{"compound": "La5AuIn2", "space_group": "Pbam", "method": "Meep, on r2SCAN", "dense L/S contrast of the mask [%]": 93.0, "mask-induced best-focus difference between two pitches [nm]": 13.5}